According to MACE-MPA-0 (machine-learned potential), RbMgAs3O6 in R3 has a unit cell volume (hexagonal axes) of 671.6 Å³ and a number of atoms in the cell of 33.
At the r2SCAN+U level, yttrium magnesium chromium oxide (YMg30CrO32) in #123 shows a unit cell volume of 615.7 Å³, a number of formula units Z of 1 and a volume per atom of 9.620 Å³.
According to DFT-PBEsol, hafnium titanium copper germanide (HfTiCu2Ge2) in #63 has a unit cell volume of 358.8 Å³ and a number of atoms in the cell of 24.
According to r2SCAN+rVV10, the Sr-Pt-Bi compound SrPtBi2 in #65 has a unit cell volume of 233.9 Å³, a number of atoms in the cell of 8 and a volume per atom of 29.24 Å³.
According to DFT (LDA), TiSi in Cmmm has a unit cell volume of 55.19 Å³ and a number of atoms in the cell of 4.
At the DFT-PBE level, yuanjiangite (AuSn) shows a unit cell volume of 96.46 Å³, a number of formula units Z of 2 and a volume per atom of 24.11 Å³.
At the DFT-r2SCAN level, lutetium ruthenium boride (LuRu3B2) in #191 shows a unit cell volume (Z = 1) of 77.10 Å³.
At the MACE-MPA-0 (machine-learned potential) level, lanthanum lutetium oxide (LaLuO3) in #156 shows a unit cell volume (5 atoms) of 73.37 Å³ and a volume per atom of 14.67 Å³.
At the PET-OMat-S (machine-learned potential) level, Ga4 P1 Sb3 in #215 shows a unit cell volume of 220.6 Å³ and a number of atoms in the cell of 8.
At the PET-OMat-S (machine-learned potential) level, cesium copper cadmium sulfide (CsCuCdS2) in #67 shows a unit cell volume of 567.3 Å³ and a number of atoms in the cell of 20.
At the SevenNet-l3i5 (machine-learned potential) level, Ba2 Nb2 O12 Sr1 Zr2 in #166 shows a unit cell volume (hexagonal axes, 57 atoms) of 851.3 Å³.
According to CHGNet 0.3.0 (machine-learned potential), sodium manganese vanadium fluoride (NaMnVF6) in #102 has a unit cell volume (Z = 2) of 242.2 Å³ and a volume per atom of 13.45 Å³.
According to r2SCAN+rVV10+SOC, Hf3 Pt2 S1 Se9 in #156 has a unit cell volume of 354.0 Å³, a number of formula units Z of 1 and a volume per atom of 23.60 Å³.
According to DFT-r2SCAN, potassium zinc arsenide (K2Zn5As4) in #63 has a unit cell volume of 944.7 Å³ and a number of formula units Z of 4.
According to DFT-r2SCAN, magnesium indium nitride (Mg4In2N) in #65 has a unit cell volume of 254.1 Å³ and a number of atoms in the cell of 14.
According to HSE03, the Pt-Cd compound Pt2Cd3 in #164 has a unit cell volume of 100.2 Å³, a number of atoms in the cell of 5 and a volume per atom of 20.05 Å³.